Calculations on Cs3SnS3 in C2/c, no. 15 with r2SCAN+rVV10 yield a V_zz(Sn) of -4.26 ×10²¹ V/m² and an EFG asymmetry (Sn) of 0.50.
Calculations on C15H11NOS2 in P-1 with r2SCAN+rVV10 yield a V_zz(O) of -14.8 ×10²¹ V/m², an EFG asymmetry (O) of 0.03, an absolute value of the nuclear quadrupole coupling constant of oxygen of 9.16 MHz, a highest NQR transition frequency for O of 2.75 MHz, a V_zz(N) of -8.32 ×10²¹ V/m² and an EFG asymmetry (N) of 0.20.
With r2SCAN, we obtain for pyrochlore Pb2Rh2O7 a V_zz(Pb) of -17.4 ×10²¹ V/m², an EFG asymmetry (Pb) of 0.00, a V_zz(Rh) of -1.99 ×10²¹ V/m² and an EFG asymmetry (Rh) of 0.00.
With r2SCAN, we obtain for BaBiSbO6 in P-31c, no. 163 a V_zz(Ba) of -8.50 ×10²¹ V/m², an EFG asymmetry (Ba) of 0.00, an absolute value of the nuclear quadrupole coupling constant of barium of 48.5 MHz, a highest NQR transition frequency for Ba of 24.3 MHz, a V_zz(Bi) of 11.9 ×10²¹ V/m² and an EFG asymmetry (Bi) of 0.00.
With r2SCAN, we obtain for Ca2PtGe in Amm2 a V_zz(Ge) of -2.54 ×10²¹ V/m², an absolute value of the nuclear quadrupole coupling constant of germanium of 12.0 MHz and a highest NQR transition frequency for Ge of 1.95 MHz.
Calculations on Sn5Se4S in I4/mmm with r2SCAN+rVV10 yield a V_zz(S) of 0.61 ×10²¹ V/m², an EFG asymmetry (S) of 0.00, an absolute value of the nuclear quadrupole coupling constant of sulfur of 1.02 MHz and a highest NQR transition frequency for S of 0.509 MHz.
Calculations on HfZrCo2 in Cmcm, no. 63 with r2SCAN yield a V_zz(Hf) of -0.55 ×10²¹ V/m², an EFG asymmetry (Hf) of 0.29, an absolute value of the nuclear quadrupole coupling constant of hafnium of 45.0 MHz, a highest NQR transition frequency for Hf of 9.56 MHz, a V_zz(Zr) of 0.24 ×10²¹ V/m² and an EFG asymmetry (Zr) of 0.71.
With r2SCAN+rVV10, we obtain for PdTeBr2 in P-1, no. 2 a V_zz(Te) of 51.4 ×10²¹ V/m² and an EFG asymmetry (Te) of 0.38.